Calculated properties

NNaO (P2₁/c) by r²SCAN => shear elastic modulus 21.9 GPa, Young's modulus E 56.6 GPa, Poisson's ratio (μ) 0.29, ρ 2.54 g/cc, hydrostatic bulk modulus 43.5 GPa, universal anisotropic index 0.89 [experiment: NNaO (phase not stated): density 2.466 g/cm³ (303 K)]
cobalt aluminide/cadmium telluride (001) metal-semiconductor junction by r2SCAN with HSE06 band edges (remark: this method failed a lab check: a barrier's change between two contacts on one III–V crystal; this method failed a lab check: a barrier's change between two nitrides or other such compounds on Si or Ge) => Schottky barrier height for electrons 0.38 eV, Schottky barrier height for holes 0.86 eV
cubic ScPt(110) on a tetragonal Zr₃GeO₈(101) substrate by r2SCAN+rVV10 (remark: this method failed a lab check: work of separation) => separation work 2.63 J m⁻²
ordered CdTe₀.₇₅Se₀.₂₅ (Pmm2), Se self-interstitial by r2SCAN+rVV10 with HSE06 band edges => trap level Et − Ev (+/0) 0.03 eV, trap depth Ec − Et (+/0) 1.36 eV
Cr₃K₃Se₈Ta (R-3m) by r2SCAN+rVV10 => m(Cr) 3.04 μB, m(Ta) 0.51 μB
AgCaH₆Rh (F-43m), uniaxial strain ε = -0.75% along [001] by GGA-PBEsol => lowest Γ-point phonon frequency excluding acoustic modes (imaginary reported as negative) -138.2 1/cm, direction-averaged optical dielectric constant 5.968, polarization-averaged long-wavelength refractive index 2.443, birefringence (ne − no) -0.005
NaMn3Cl8 (C2/m) by HSE => calculated 1L band gap 1.12 eV
C₂₈H₂₆N₄O₈ (P-1) by r2SCAN+rVV10 shifted to the HSE06 gap => refractive index at 589 nm in a direction 32° from the a axis 1.51, refractive index (589 nm, 23° from c) 1.89, refractive index at 589 nm in a direction 60° from the b axis 1.96
CuMnNi₂ (I4/mmm) by GGA-PBEsol => unit-cell parameter a 3.594 Å, cell parameter along the c axis 6.826 Å, ρ 8.885 g/cc, mean nearest-neighbour (NN) spacing 2.478 Å, shortest interatomic distance d_min 2.478 Å
orthorhombic molybdenum diphosphide (010) on a cubic titanium nitride (100) substrate by r2SCAN+rVV10 => separation work 1.12 J m⁻², minimum interfacial distance 2.49 Å, work function difference (MoP₂ minus TiN) 2.11 eV
C₁₀H₈Br₂Fe (P2₁) by r2SCAN+rVV10 => single-crystal elastic constant C44 11.5 GPa, single-crystal elastic constant C55 5.7 GPa, single-crystal elastic constant C66 8.4 GPa, single-crystal elastic constant C15 0.2 GPa, single-crystal elastic constant C25 -3.4 GPa, single-crystal elastic constant C35 0.2 GPa
LuO₉P₃ (Cc) by r²SCAN => formation energy relative to the convex hull 7 meV atom⁻¹, cohesion energy 5.79 eV atom⁻¹, ρ 3.68 g/cc
GeO₆Ti₂ (Ibam) by r²SCAN => number of electrons in occupied 3d states per Ti atom 2.0, occupied Ti 3d band centre relative to the VBM -2.38 eV, number of electrons in occupied 4s states per Ge atom 0.5, occupied Ge 4s band centre relative to the VBM -6.58 eV, number of electrons in occupied 4p states per Ge atom 0.9, occupied Ge 4p band centre relative to the VBM -3.62 eV
HfMg₂Zr₂ (I4/mmm) by r²SCAN => shear elastic modulus 40.8 GPa, Young's modulus E 102 GPa, Poisson's ratio (μ) 0.25, ρ 5.99 g/cc, hydrostatic bulk modulus 67.4 GPa, universal anisotropic index 2.0
ordered TiIn₀.₅Ga₀.₅ (P4/mmm) by r2SCAN-L => formation energy from the elements -0.33 eV atom⁻¹
Bi₃O₂S₃ (I4/mmm), uniaxial strain ε = -1.5% along [100] by rVV10 => calculated electronic band gap 0.23 eV